Computed values

formula & symmetry & functional & remark & ΔH$_{f}$ [eV/atom] \\
\hline
wurtz-kesterite Ag$_{2}$ZnSiS$_{4}$ & - & PBEsol & - & -0.51 \\
SnMoS$_{4}$ & P2/m, No. 10 & SOGGA & doubtful: it includes the strain energy of another functional's geometry & -0.45 \\
Cs8SeSTe2 & No. 10 & PBEsol & - & -1.05 \\
Li$_{2}$CmMo$_{4}$PoO$_{16}$ & P$\bar{4}$, No. 81 & r2SCAN & - & -2.20 \\